Q: What does r2SCAN+U+rVV10 give for TlFeCl5 (P-1)?
A: The hole effective mass at 15° from [11̄0] is 2.1 m_e, the hole eff. mass (20° from bc-plane normal) is 3.4 m_e and the effective mass of holes at 6° to the c-axis is 17 m_e.

Q: What does r2SCAN+rVV10 give for Pd(001)/Sr-terminated SrSnO₃(010) (remark: this method failed a lab check: a work of adhesion's change between two substrates)?
A: The work of separation (WoS) is 1.14 J/m^2, the metal–substrate work of adhesion W_a (not exceeding 2σ_metal) is 1.14 J/m^2 and the contact angle is 117 °.